Simulation summary

Within r2SCAN meta-GGA, Ru₂Li₃O₆ (space group C2/m, #12) is found to have an energy above the convex hull of 60 meV/atom, a cohesive energy per atom of 4.71 eV per atom and a density of 5.04 g/cm^3.
MgBa₂S₃ (space group Pnma, #62) was studied in r2SCAN+rVV10, where its energy above the convex hull equals 13 meV/atom, its cohesive energy per atom equals 4.77 eV per atom and its density equals 3.97 g/cm^3.
Within r2SCAN meta-GGA, WSr₂BaN₄ (space group Pmn2₁, #31) is found to have an energy above the convex hull of 82 meV/atom, a cohesive energy per atom of 5.21 eV per atom, a density of 5.63 g/cm^3 and a formation energy with SOC of -1.109 eV per atom.
Within r2SCAN+rVV10, C₇H₉AuCl₂N (space group C2/m, #12) is found to have an energy above the convex hull of 175 meV/atom, a cohesive energy per atom of 4.48 eV per atom, a density of 2.86 g/cm^3 and a formation energy with SOC of -0.166 eV per atom.
Within r2SCAN+rVV10, Al₂AgKBr₈ (space group P3̄, #147) is found to have an energy above the convex hull of 6 meV/atom, a cohesive energy per atom of 3.22 eV per atom and a density of 3.79 g/cm^3.
Within r2SCAN meta-GGA, Pb₂B₅O₉I (space group Pnn2, #34) is found to have an energy above the convex hull of 4 meV/atom, a cohesive energy per atom of 5.98 eV per atom, a density of 5.52 g/cm^3 and a formation energy with SOC of -2.206 eV per atom.
Within r2SCAN meta-GGA, Na3OsN2 (space group P21/c) is found to have an energy above the convex hull of 49 meV/atom, a cohesive energy per atom of 3.65 eV per atom, a density of 4.71 g/cm^3 and a formation energy with SOC of -0.153 eV per atom.
C7H8CuIN2O (space group P-1) was studied in r2SCAN+rVV10, where its energy above the convex hull equals 277 meV/atom, its cohesive energy per atom equals 4.63 eV per atom, its density equals 2.53 g/cm^3 and its formation energy with SOC equals -0.090 eV per atom.
Within r2SCAN meta-GGA, Rb₂PbSe₂O₈ (space group R3̄m, #166) is found to have an energy above the convex hull of 0.0 meV/atom, a cohesive energy per atom of 3.80 eV per atom, a density of 5.20 g/cm^3 and a formation energy with SOC of -1.301 eV per atom.
Within r2SCAN+U+rVV10, CuC₂O₄·3H₂O (space group Pcca, #54) is found to have an energy above the convex hull of 49 meV/atom and a density of 2.24 g/cm^3.
Mn₂O₅P (space group P1̄, #2) was studied in r2SCAN+U, where its energy above the convex hull equals 0.0 meV/atom and its density equals 4.09 g/cm^3.
Sr2InNbO6 (space group C2/m) was studied in r2SCAN meta-GGA, where its energy above the convex hull equals 0.0 meV/atom, its cohesive energy per atom equals 5.84 eV per atom and its density equals 5.91 g/cm^3.